DFT results

Q: What does DFT (PBE) give for Cr2CaSrO4 in I4/mmm, no. 139 (remark: not the ground state)?
A: The total magnetic moment is 6.00 μB/formula unit.